At the MACE-MPA-0 (machine-learned potential) level, Ti10Mn8FeNi (space group I4/mmm) shows a conventional cell volume (Z = 2) of 528.0 Å³.
According to r2SCAN, orthorhombic As$_{4}$GaIn$_{3}$ (space group No. 25) has a unit cell volume of 215.7 Å³ and a number of atoms in the cell of 8.
At the r2SCAN level, hexagonal NdO$_{19}$Ta$_{7}$ (space group No. 188) shows a unit cell volume (Z = 2) of 672.3 Å³.
According to MACE-MPA-0 (machine-learned potential), monoclinic Ge$_{9}$Si (space group No. 8) has a cell volume of 460.0 Å³, a number of formula units Z of 2 and a volume per atom of 23.00 Å³.
According to PBEsol, rhombohedral In$_{2}$O$_{6}$Zn$_{3}$ (space group No. 160) has a unit cell volume (hexagonal axes) of 421.2 Å³ and a number of atoms in the cell of 33.
According to LDA, tetragonal CoP (space group No. 109) has a volume of the unit cell of 90.23 Å³, a number of atoms in the cell of 8 and a volume per atom of 11.28 Å³.
At the PBEsol level, orthorhombic In$_{2}$NiO$_{4}$ (space group No. 74) shows a volume of the conventional unit cell of 345.8 Å³ and a number of atoms in the cell of 28.
According to r2SCAN, monoclinic Cu$_{3}$O$_{6}$Pd (space group No. 10) has a unit cell volume of 100.8 Å³, a number of atoms in the cell of 10 and a volume per atom of 10.08 Å³.
According to r2SCAN, trigonal C$_{5}$Si$_{4}$Ta (space group No. 156) has a cell volume (10 atoms) of 111.1 Å³.
According to PBEsol, cubic IrMgRuSn (space group No. 216) has a unit cell volume (16 atoms) of 246.5 Å³.
According to PET-OMAD-S (machine-learned potential), tetragonal NbO$_{4}$Sc (space group No. 115) has a cell volume (6 atoms) of 62.54 Å³.
According to r2SCAN, orthorhombic GaRh$_{6}$Sc$_{5}$ (space group No. 71) has a cell volume (Z = 2) of 382.7 Å³.
At the PET-OMAD-S (machine-learned potential) level, monoclinic CdCuGaS$_{3}$ (space group No. 8) shows a unit cell volume (12 atoms) of 242.6 Å³.
According to r²SCAN+U+rVV10, monoclinic Mn$_{2}$O$_{3}$ (space group No. 15) has a cell volume V of 205.4 Å³ and a number of atoms in the cell of 20.
At the HSE06 level, monoclinic O$_{3}$W (space group No. 14) shows a unit cell volume of 220.0 Å³ and a number of formula units Z of 4.
At the optPBE-vdW level, trigonal HfO$_{6}$S$_{2}$ (space group No. 164) shows a volume of the conventional unit cell (Z = 1) of 136.2 Å³.
At the r²SCAN+U level, Cs2Fe(SO4)2·6H2O (space group P21/c) shows a cell volume V (Z = 2) of 733.5 Å³ and a volume per atom of 11.83 Å³.
At the LDA level, hexagonal MgO$_{2}$Zn (space group No. 187) shows a unit cell volume of 43.11 Å³ and a number of formula units Z of 1.
According to HSE06, tetragonal GaHfMn (space group No. 107) has a volume of the conventional unit cell of 92.83 Å³, a number of atoms in the cell of 6 and a volume per atom of 15.47 Å³.
According to r2SCAN, Cd4Te3S (space group P3m1) has a unit cell volume of 260.9 Å³, a number of atoms in the cell of 8 and a volume per atom of 32.61 Å³.
At the HSE06 level, hexagonal WC (space group P-6m2) shows a unit-cell volume (Z = 1) of 20.57 Å³.
At the r2SCAN level, orthorhombic Al$_{3}$InZr$_{8}$ (space group No. 44) shows a unit cell volume of 504.6 Å³, a number of formula units Z of 2 and a volume per atom of 21.02 Å³.
According to HSE06, melilite-type Ge$_{2}$OS$_{6}$Sr$_{2}$Zn has a cell volume V (Z = 2) of 557.9 Å³.
According to PBEsol, trigonal Al$_{5}$As$_{3}$GaSb$_{3}$ (space group No. 156) has a cell volume V of 310.9 Å³ and a number of atoms in the cell of 12.